Computed values

KV2H7 (space group Amm2) | r²SCAN | density ρ: 2.32 g/cm3 | signed distance to the hull of all other phases (positive above): 2 meV per atom | cohesive energy: 2.91 eV atom⁻¹
Ra3AsAtI2 (space group Pmmm) | r²SCAN | density ρ: 5.53 g/cm3
NiKAsO₄ (space group R-3, no. 148) | r²SCAN | density ρ: 3.84 g/cm3 | cohesive energy: 4.41 eV atom⁻¹
yttrium niobate (YNbO₄) (space group I4₁/amd, no. 141) | r²SCAN | density ρ: 4.67 g/cm3 | signed distance to the hull of all other phases (positive above): 121 meV per atom | cohesive energy: 6.99 eV atom⁻¹; vs experiment: YNbO4 (β-fergusonite, C2/c): density = 5.57 g/cm³ (calculated from cell)
Au₃Cs (space group Cmcm, no. 63) | r²SCAN | density ρ: 9.61 g/cm3 | cohesive energy: 3.00 eV atom⁻¹ | D(E_F): 0.292 per eV per atom
nickel diarsenide (NiAs₂) (space group C2/c, no. 15) | r²SCAN | density ρ: 6.53 g/cm3 | cohesive energy: 3.65 eV atom⁻¹; vs experiment: NiAs2 (rammelsbergite, Pnnm): density = 7.1 g/cm³
SnK₂O₂ (space group P2₁2₁2₁, no. 19) | r²SCAN | density ρ: 3.50 g/cm3 | signed distance to the hull of all other phases (positive above): -12 meV per atom | cohesive energy: 3.69 eV atom⁻¹
OsTlOBr₄ (space group C2/m, no. 12) | vdW-DF3-opt2 | density ρ: 7.08 g/cm3 | signed distance to the hull of all other phases (positive above): -39 meV per atom | D(E_F): 0.46 per eV per atom
barium azide (Ba(N₃)₂) (space group P2₁/m, no. 11) | r2SCAN+rVV10 | density ρ: 3.31 g/cm3 | signed distance to the hull of all other phases (positive above): 55 meV per atom | cohesive energy: 4.72 eV atom⁻¹; vs experiment: density = 3.22 g/cm³
SiO2 (space group P-4m2) | GGA-PBE | density ρ: 1.59 g/cm3 | signed distance to the hull of all other phases (positive above): 25 meV per atom | cohesive energy: 6.36 eV atom⁻¹; vs experiment: SiO2 (phase not stated): density = 2.65 g/cm³ (crystalline); SiO2 (quartz, P3121): cohesive energy = 446 kcal/mol (298 K)
SnPbGe₂S₄ (space group Pm, no. 6) | rev-vdW-DF2 | density ρ: 5.31 g/cm3 | signed distance to the hull of all other phases (positive above): 38 meV per atom
LiZn3 (space group Imm2) | r²SCAN | density ρ: 6.03 g/cm3 | D(E_F): 0.24 per eV per atom
cubic niobium mononitride | r²SCAN | density ρ: 8.276 g/cm3 | average nearest-neighbour interatomic distance: 2.205 Å | a: 4.411 Å | shortest Nb–X distance (X any atom): 2.205 Å; vs experiment: density = 8.4 g/cm³ (NaCl type), a = 4.39 Å (δ, cubic)
YAl(HF2)3F3 (space group R3) | r²SCAN | density ρ: 2.87 g/cm3 | cohesive energy: 4.65 eV atom⁻¹
Cs₅Fe₂N₃F₁₀ (space group C2/m, no. 12) | r2SCAN+U | density ρ: 3.81 g/cm3 | signed distance to the hull of all other phases (positive above): 135 meV per atom
Pt2RhGe (space group Fmmm) | r²SCAN | density ρ: 15.90 g/cm3 | signed distance to the hull of all other phases (positive above): -6 meV per atom | cohesive energy: 5.51 eV atom⁻¹ | D(E_F): 0.86 per eV per atom
Ga₈CeRb (space group I4₁/amd, no. 141) | r²SCAN | density ρ: 6.19 g/cm3 | signed distance to the hull of all other phases (positive above): 23 meV per atom | cohesive energy: 3.07 eV atom⁻¹ | D(E_F): 0.51 per eV per atom
TbNi2As2 (space group P4/nmm) | r²SCAN | density ρ: 8.92 g/cm3 | signed distance to the hull of all other phases (positive above): 36 meV per atom | D(E_F): 0.34 per eV per atom
Al₄NiHo (space group Cmcm, no. 63) | r²SCAN | density ρ: 5.45 g/cm3 | signed distance to the hull of all other phases (positive above): -3 meV per atom | D(E_F): 0.32 per eV per atom
Zn₅Ba (space group Cmcm, no. 63) | r²SCAN | density ρ: 6.54 g/cm3 | signed distance to the hull of all other phases (positive above): -49 meV per atom | cohesive energy: 1.83 eV atom⁻¹ | D(E_F): 0.37 per eV per atom
lead uranate (PbUO₄) (space group Pbcm, no. 57) | r2SCAN+rVV10 | density ρ: 9.36 g/cm3 | signed distance to the hull of all other phases (positive above): -62 meV per atom | cohesive energy: 6.11 eV atom⁻¹
Ac₂MnNiO₆ (space group R-3, no. 148) | r2SCAN+U | density ρ: 9.07 g/cm3 | signed distance to the hull of all other phases (positive above): -48 meV per atom
Al₂Ga₃Ba₃Si (space group P-6m2, no. 187) | r²SCAN | density ρ: 4.48 g/cm3 | cohesive energy: 3.40 eV atom⁻¹ | D(E_F): 0.57 per eV per atom
LiCu2F4 (space group C2/m) | r²SCAN | density ρ: 4.46 g/cm3 | signed distance to the hull of all other phases (positive above): 88 meV per atom | cohesive energy: 3.84 eV atom⁻¹ | D(E_F): 0.25 per eV per atom